Calculated properties

rhodium nickel antimonide (Rh2NiSb) (I4/mmm) was studied in DFT (PBEsol), where its unit cell volume equals 113.1 Å³ and its number of formula units Z equals 2.
LuSF (P2_13) was studied in DFT (PBE), where its unit cell volume (Z = 4) equals 219.6 Å³.